Crystal; Symmetry; System; Method; Remark; RPBE energy of N2 fragments coadsorbed on neighboring sites [eV]
ZrNiSi; Pnma; (101) surface; RPBE; on (101), next to Si and Zr; -0.42